DFT results

| crystal | symmetry | method | E_f [eV atom⁻¹] |
|---|---|---|---|
| CsRh2BiAs | P4/nmm | r2SCAN meta-GGA | -0.5 |
| La8Te | P-62m | DFT (PBEsol) | -0.3 |
| BaMn2O5 | R-3m | r2SCAN+U | -2.3 |
| CoNiGeSi | P4mm | DFT-LDA | -0.4 |
| AlTiC2 | R-3m | DFT (PBE) | -0.1 |
| KCo4InAs4 | P4/mmm | r2SCAN meta-GGA | -0.2 |
| TaHfC2 | P4/mmm | r2SCAN meta-GGA | -1.0 |
| ZrSF2 | C2/m | r2SCAN+rVV10 | -3.1 |
| NaSc2AgO4 | C2/m | MACE-MPA-0+D3(BJ) (machine-learned potential) | -2.7 |
| ZnC2N3 | C2/m | r2SCAN+rVV10 | 0.3 |
| BaPd2Si2 | P4/nmm | r2SCAN meta-GGA | -0.7 |
| CrRh2VO6 | R3 | r2SCAN+U | -1.7 |